{"compound": "Ir2Zn5", "space_group": "C2/c", "method": "DFT (r2SCAN)", "plasma frequency [eV]": 4.11, "rms Fermi velocity [×10⁵ m/s]": 6.88, "resistivity times mean free path [×10⁻¹⁶ Ω m²]": 21.0, "lowest plasma frequency [eV]": 3.18, "highest plasma frequency [eV]": 4.59, "resistivity times mean free path along best axis [×10⁻¹⁶ Ω m²]": 17.3}